We ran PBE on LiRh2AgBi2 [P-3m1] and found that its net magnetic moment is 0.00 μB/atom.
When tetragonal Ag2HgO2 [P41212, #92] is calculated with r2SCAN, the net magnetic moment is 0.00 μB/atom.
We ran r2SCAN+rVV10 on tetragonal CsPbBr3 [P4/mbm, #127] and found that its net magnetic moment is 0.00 μB/atom.
When SrHgSi [P63/mmc] is calculated with r2SCAN, the net magnetic moment is 0.00 μB/atom.
We ran r2SCAN on orthorhombic AgSeS [Pmn21, #31] and found that its net magnetic moment is 0.00 μB/atom.
When monoclinic SrSnGeSe4 [P21, #4] is calculated with r2SCAN+rVV10, the net magnetic moment is 0.00 μB/atom.
We ran r2SCAN on monoclinic CsCuF5 [C2/m, #12] and found that its net magnetic moment is 0.00 μB/atom.
We ran r2SCAN+rVV10 on In2Te5(I) [Cc] and found that its net magnetic moment is 0.00 μB/atom.
When Mg3Pd2AuH3 [P2/m] is calculated with r2SCAN, the net magnetic moment is 0.00 μB/atom.
We ran r2SCAN+rVV10 on CsSrH3 [Pm-3m] and found that its net magnetic moment is 0.00 μB/atom.
When C15 Laves phase BaRh2 is calculated with WC (remark: doubtful), the net magnetic moment is 0.00 μB/atom.
We ran r2SCAN on hexagonal TaVBe4 [P-6m2, #187] and found that its net magnetic moment is 0.00 μB/atom.
When tetragonal AuI2Cl [P-421m, #113] is calculated with LDA, the net magnetic moment is 0.00 μB/atom.
We ran r2SCAN+U on cubic Cs2Ge2O5 [I213, #199] and found that its net magnetic moment is 0.00 μB/atom.
We ran r2SCAN+rVV10 on rhombohedral Li2RhCdSn [R3m, #160] and found that its net magnetic moment is 0.00 μB/atom.
When Cs2TaTe3 [Imm2] is calculated with PBE, the net magnetic moment is 0.00 μB/atom.
We ran r2SCAN on orthorhombic LiLuCo2B8 [Amm2, #38] and found that its net magnetic moment is 0.00 μB/atom.
We ran PBEsol on rhombohedral BaCa(CO3)2 [R-3, #148] and found that its net magnetic moment is 0.00 μB/atom.
When rhombohedral GaCr(BO3)2 [R-3, #148] is calculated with r2SCAN+U, the net magnetic moment is 0.30 μB/atom.
We ran SCAN on orthorhombic TiPt2 [Cmmm, #65] and found that its net magnetic moment is 0.19 μB/atom.
We ran r2SCAN+U on cubic Ac2MnTcO6 [Fm-3m, #225] and found that its net magnetic moment is 0.20 μB/atom.
When Cu2InGaS4 [I-42m] is calculated with r2SCAN, the net magnetic moment is 0.00 μB/atom.
When α-IrSn4 is calculated with r2SCAN, the net magnetic moment is 0.00 μB/atom.
When orthorhombic Tl2Mg3Te4 [Ibam, #72] is calculated with r2SCAN+rVV10, the net magnetic moment is 0.00 μB/atom.